Calculated properties

Cu2TaAl [C2/m, #12] by DFT (r2SCAN) => unit cell volume (24 atoms) 329.8 Å³